Formula & Space group & System & Theory & Result \\
\hline
rhombohedral MgSn$_{3}$S$_{4}$ & R-3m, rhombohedral & in the unit cell of MgPb$_{3}$S$_{4}$ & r2SCAN meta-GGA & G$_{H}$ 24.97 GPa; E$_{Hill}$ 64.11 GPa; single-crystal elastic constant C11 76.39 GPa; single-crystal elastic constant C12 37.13 GPa; single-crystal elastic constant C13 32.76 GPa; single-crystal elastic constant C33 87.24 GPa \\
tetragonal Ca$_{4}$Ag$_{2}$O & I4/mmm, tetragonal & - & r2SCAN meta-GGA & mean atomic volume 24 Å³ per atom \\
NbAlB4 & Immm & - & r2SCAN meta-GGA & Nb 4d contribution to N(E$_{F}$) in states per eV per Nb atom 0.61; Al 3p contribution to N(E$_{F}$) in states per eV per Al atom 0.050; B 2p contribution to N(E$_{F}$) in states per eV per B atom 0.081 \\
hexagonal CePt$_{2}$Zn & P6$_{3}$/mmc, hexagonal & - & r2SCAN meta-GGA & bare plasma frequency ω$_{pl}$ 3.11 eV; RMS Fermi velocity 2.20 ×10⁵ m/s; resistivity–mean free path product (ρλ) 15.8 ×10⁻¹⁶ Ω m²; minimum plasma energy ħω_p 2.50 eV; ħω_p (max) 3.37 eV; ρλ product along the best axis 13.5 ×10⁻¹⁶ Ω m² \\